First-principles data

formula	space group	system	functional	remark	result
ScHfSn4	Amm2	-	r²SCAN	-	volume 23 Å³/atom
monoclinic dibismuth trimolybdenum dodecaoxide	P2<sub>1</sub>/c	Sn<sub>Bi</sub>, site 4e at 0.09 0.13 0.42	r²SCAN with HSE06 band edges	-	zero phonon line (hole capture at charge -1) 1.93 eV; relaxation energy (hole capture at charge -1) 0.80 eV; mean phonon energy (hole capture at charge -1) 59 meV; lower bound on the Huang Rhys factor (hole capture at charge -1) 13.5; classical barrier to nonradiative capture (hole capture at charge -1) 0.41 eV; emission peak if radiative (hole capture at charge -1) 1.14 eV
monoclinic Zr<sub>4</sub>Pt<sub>2</sub>In<sub>5</sub>	P2/m	-	r²SCAN	-	electrons per atom (filled shells, In 5p) 2.2; band centre from the Fermi level (filled shells, In 5p) -3.00 eV
Cu3Ge	Pm-3m	-	r²SCAN	-	interband ε2 (0.5 eV) 23; interband ε2 (0.75 eV) 18; interband ε2 (1 eV) 35; interband ε2 (1.25 eV) 31; interband ε2 (1.5 eV) 14; interband ε2 (2 eV) 3.7
monoclinic La<sub>8</sub>CoNiPt<sub>2</sub>	P2/m	-	r²SCAN	-	quadrupole coupling size (Ni) 17.1 MHz; highest NQR line (Ni) 9.18 MHz
monoclinic NaBiGeS<sub>3</sub>	P2<sub>1</sub>/m	-	r²SCAN+rVV10	-	hole mass (along b) 0.39 m_e; hole mass (along [101]) 1.1 m_e; hole mass (at 21° from a) 3.9 m_e
rhombohedral NaCu<sub>2</sub>TiTe<sub>3</sub>	R3m	double counting: fixed, bands: r2scan, kelvin: 600	r²SCAN+DMFT at 600 K with a fixed double counting	-	magnetic ions' share of the states at the poorer edge of the gap by DMFT, taken as 0 if there is no gap or a wide band sets it 0.00 %
hexagonal Ta<sub>2</sub>Cr<sub>3</sub>Si	P6<sub>3</sub>/mmc	-	r²SCAN	-	colour CIELAB (L*) 82; colour CIELAB (a*) 0.00; colour CIELAB (b*) 1; colour CIELAB (C*) 1
monoclinic Sr<sub>2</sub>Y<sub>2</sub>O<sub>5</sub>	P2<sub>1</sub>/m	-	r²SCAN	-	magnetic moment 0.0 μB/atom
triclinic C<sub>8</sub>H<sub>5</sub>Mn<sub>2</sub>NO<sub>8</sub>	P-1	-	r²SCAN+rVV10	-	bulk over shear modulus 2.41; longitudinal sound speed 4.70 km/s; transverse sound speed 2.43 km/s; mean sound speed 2.72 km/s; Debye temperature 376 K; minimum lattice thermal conductivity 1.1 W/(m K)
monoclinic ScCoTiSi<sub>2</sub>	C2/m	(010) face, 5.8 Å film	HSE	-	work function 4.2 eV
monoclinic Sr<sub>4</sub>Ca<sub>3</sub>Pd<sub>2</sub>	C2/m	-	r²SCAN	metallic, and in good metals electrons carry most of the heat	bulk over shear modulus 2.09; longitudinal sound speed 3.19 km/s; transverse sound speed 1.73 km/s; mean sound speed 1.93 km/s; Debye temperature 170 K; minimum lattice thermal conductivity 0.32 W/(m K)